Calculated properties

| crystal | space group | theory | remark | result |
|---|---|---|---|---|
| SnCaBa | Pnma | r²SCAN | - | volume of the conventional unit cell 457.8 Å³; number of atoms in the cell 12 |
| Sn2PbS3 | P-3m1 | HSE | - | cell volume V 151.1 Å³; number of formula units Z 1 |
| Cu3TlSe2 | C2/m | GGA-PBEsol | - | cell volume (Z = 4) 451.0 Å³ |
| SnAgAu4 | Cmmm | PET-MAD-S 1.6 (machine-learned potential) | - | cell volume V (12 atoms) 226.1 Å³ |
| Pd4Mg3Sb4 | P-43m | GGA-PBEsol | - | volume of the unit cell (Z = 1) 238.7 Å³ |
| CuHgMn2O6 | C2/m | r2SCAN+U | - | unit cell volume (Z = 2) 258.6 Å³; volume per atom 12.93 Å³ |
| AgAuCu3Al5 | Cm | SevenNet-0 (machine-learned potential) | - | conventional cell volume (20 atoms) 309.7 Å³ |
| silver sulphide (Ag2S) | Cmcm | PET-OMat-S (machine-learned potential) | doubtful: it relaxed to a cell whose proportions differ from the given one's by over 8% | unit cell volume 273.1 Å³; number of atoms in the cell 12 |